DFT results

Task: estimate the r²SCAN+U result for CsInNpCl$_{6}$ (space group P312, #149).
Answer: ⟨V$_{Bader}$⟩(Cs) 40.2 Å^3, ⟨V$_{Bader}$⟩(In) 31.9 Å^3, ⟨V$_{Bader}$⟩(Np) 18.5 Å^3 and ⟨V$_{Bader}$⟩(Cl) 36.0 Å^3

Q: What does r²SCAN+rVV10 give for C$_{8}$H$_{10}$K$_{2}$N$_{2}$Zn (space group C2/c, #15)?
A: The ⟨V$_{Bader}$⟩(K) is 20.6 Å^3, the ⟨V$_{Bader}$⟩(Zn) is 12.3 Å^3, the ⟨V$_{Bader}$⟩(C) is 18.3 Å^3, the ⟨V$_{Bader}$⟩(N) is 20.6 Å^3 and the ⟨V$_{Bader}$⟩(H) is 5.4 Å^3.

Q: What does r²SCAN+rVV10 give for K$_{3}$TlTh$_{2}$S$_{6}$ (space group C2/m, #12)?
A: The ⟨V$_{Bader}$⟩(K) is 21.7 Å^3, the ⟨V$_{Bader}$⟩(Tl) is 30.8 Å^3, the ⟨V$_{Bader}$⟩(Th) is 21.5 Å^3 and the ⟨V$_{Bader}$⟩(S) is 34.4 Å^3.

Task: estimate the r²SCAN+rVV10 result for SrCdGeS$_{4}$ (space group Ama2, #40).
Answer: ⟨V$_{Bader}$⟩(Sr) 19.1 Å^3, ⟨V$_{Bader}$⟩(Cd) 19.6 Å^3, ⟨V$_{Bader}$⟩(Ge) 12.3 Å^3 and ⟨V$_{Bader}$⟩(S) 29.5 Å^3

Q: What does r2SCAN give for Pt$_{13}$Ag$_{3}$ (space group Amm2, #38)?
A: The ⟨V$_{Bader}$⟩(Pt) is 16.0 Å^3 and the ⟨V$_{Bader}$⟩(Ag) is 13.6 Å^3.

Q: What does r2SCAN give for La$_{3}$RhPt$_{8}$ (space group R$\bar{3}$m, #166)?
A: The ⟨V$_{Bader}$⟩(La) is 19.6 Å^3, the ⟨V$_{Bader}$⟩(Rh) is 17.4 Å^3 and the ⟨V$_{Bader}$⟩(Pt) is 19.2 Å^3.

Q: What does r²SCAN+rVV10 give for RbFeCrTe$_{3}$ (space group P2$_{1}$/m, #11)?
A: The ⟨V$_{Bader}$⟩(Rb) is 28.9 Å^3, the ⟨V$_{Bader}$⟩(Fe) is 14.5 Å^3, the ⟨V$_{Bader}$⟩(Cr) is 12.3 Å^3 and the ⟨V$_{Bader}$⟩(Te) is 40.6 Å^3.

Q: What does r2SCAN give for Sc$_{6}$NiAl$_{2}$ (space group P$\bar{6}$2m, #189)?
A: The ⟨V$_{Bader}$⟩(Sc) is 14.3 Å^3, the ⟨V$_{Bader}$⟩(Ni) is 31.6 Å^3 and the ⟨V$_{Bader}$⟩(Al) is 35.9 Å^3.

Task: estimate the r2SCAN result for Sr$_{2}$Au$_{3}$Sn$_{6}$ (space group P$\bar{6}$2m, #189).
Answer: ⟨V$_{Bader}$⟩(Sr) 21.0 Å^3, ⟨V$_{Bader}$⟩(Au) 29.9 Å^3 and ⟨V$_{Bader}$⟩(Sn) 27.6 Å^3

Task: estimate the r2SCAN result for Ti$_{3}$MoIr$_{2}$ (space group Cmmm, #65).
Answer: ⟨V$_{Bader}$⟩(Ti) 9.2 Å^3, ⟨V$_{Bader}$⟩(Mo) 18.4 Å^3 and ⟨V$_{Bader}$⟩(Ir) 21.9 Å^3

Task: estimate the r2SCAN result for Sr$_{3}$MoN$_{4}$ (space group Pmn2$_{1}$, #31).
Answer: ⟨V$_{Bader}$⟩(Sr) 19.6 Å^3, ⟨V$_{Bader}$⟩(Mo) 12.7 Å^3 and ⟨V$_{Bader}$⟩(N) 20.7 Å^3

Task: estimate the r²SCAN+U result for NpPuO5 (space group C2/c).
Answer: ⟨V$_{Bader}$⟩(Np) 15.9 Å^3, ⟨V$_{Bader}$⟩(Pu) 15.6 Å^3 and ⟨V$_{Bader}$⟩(O) 16.2 Å^3

Q: What does r2SCAN give for Na$_{3}$CeSc$_{2}$S$_{6}$ (space group C2/m, #12)?
A: The ⟨V$_{Bader}$⟩(Na) is 9.3 Å^3, the ⟨V$_{Bader}$⟩(Ce) is 19.6 Å^3, the ⟨V$_{Bader}$⟩(Sc) is 10.4 Å^3 and the ⟨V$_{Bader}$⟩(S) is 32.1 Å^3.

Task: estimate the r2SCAN result for Zr$_{2}$Mn$_{2}$Sn (space group Cmmm, #65).
Answer: ⟨V$_{Bader}$⟩(Zr) 17.0 Å^3, ⟨V$_{Bader}$⟩(Mn) 17.9 Å^3 and ⟨V$_{Bader}$⟩(Sn) 27.2 Å^3

Q: What does r2SCAN give for Ni$_{20}$Ga$_{3}$B$_{6}$ (space group Fm$\bar{3}$m, #225)?
A: The ⟨V$_{Bader}$⟩(Ni) is 10.2 Å^3, the ⟨V$_{Bader}$⟩(Ga) is 11.2 Å^3 and the ⟨V$_{Bader}$⟩(B) is 7.1 Å^3.

Task: estimate the r2SCAN result for CaPd$_{9}$In$_{2}$ (space group P4/mmm, #123).
Answer: ⟨V$_{Bader}$⟩(Ca) 11.4 Å^3, ⟨V$_{Bader}$⟩(Pd) 17.3 Å^3 and ⟨V$_{Bader}$⟩(In) 14.5 Å^3

Task: estimate the r2SCAN result for Ni5Zn2Ge (space group I4/mmm).
Answer: ⟨V$_{Bader}$⟩(Ni) 11.1 Å^3, ⟨V$_{Bader}$⟩(Zn) 11.1 Å^3 and ⟨V$_{Bader}$⟩(Ge) 12.6 Å^3

Q: What does r2SCAN give for TaV$_{2}$Al$_{4}$ (space group I4/mmm, #139)?
A: The ⟨V$_{Bader}$⟩(Ta) is 20.2 Å^3, the ⟨V$_{Bader}$⟩(V) is 13.0 Å^3 and the ⟨V$_{Bader}$⟩(Al) is 15.1 Å^3.

Task: estimate the r2SCAN result for Sr$_{6}$Ir(CN$_{2}$)$_{2}$N$_{3}$ (space group P2$_{1}$2$_{1}$2, #18).
Answer: ⟨V$_{Bader}$⟩(Sr) 18.3 Å^3, ⟨V$_{Bader}$⟩(Ir) 29.0 Å^3, ⟨V$_{Bader}$⟩(C) 6.3 Å^3 and ⟨V$_{Bader}$⟩(N) 18.6 Å^3

Q: What does r2SCAN give for Fe$_{3}$IrPt$_{2}$ (space group P4/mmm, #123)?
A: The ⟨V$_{Bader}$⟩(Fe) is 9.8 Å^3, the ⟨V$_{Bader}$⟩(Ir) is 17.2 Å^3 and the ⟨V$_{Bader}$⟩(Pt) is 17.9 Å^3.

Task: estimate the r2SCAN result for LaCu$_{2}$As$_{2}$O$_{4}$Te$_{2}$ (space group C2/m, #12).
Answer: ⟨V$_{Bader}$⟩(La) 18.1 Å^3, ⟨V$_{Bader}$⟩(Cu) 14.9 Å^3, ⟨V$_{Bader}$⟩(As) 18.7 Å^3, ⟨V$_{Bader}$⟩(O) 15.0 Å^3 and ⟨V$_{Bader}$⟩(Te) 34.2 Å^3

Task: estimate the r2SCAN result for Ca3Rh4Si4 (space group I-43m).
Answer: ⟨V$_{Bader}$⟩(Ca) 13.8 Å^3, ⟨V$_{Bader}$⟩(Rh) 23.0 Å^3 and ⟨V$_{Bader}$⟩(Si) 17.4 Å^3

Task: estimate the r2SCAN result for La2HfVN5 (space group Cmc21).
Answer: ⟨V$_{Bader}$⟩(La) 18.5 Å^3, ⟨V$_{Bader}$⟩(Hf) 11.0 Å^3, ⟨V$_{Bader}$⟩(V) 7.8 Å^3 and ⟨V$_{Bader}$⟩(N) 14.7 Å^3

Q: What does r²SCAN+U+rVV10 give for Rb$_{2}$KMn$_{3}$Br$_{9}$ (space group R$\bar{3}$m, #166)?
A: The ⟨V$_{Bader}$⟩(Rb) is 29.8 Å^3, the ⟨V$_{Bader}$⟩(K) is 24.8 Å^3, the ⟨V$_{Bader}$⟩(Mn) is 11.7 Å^3 and the ⟨V$_{Bader}$⟩(Br) is 37.3 Å^3.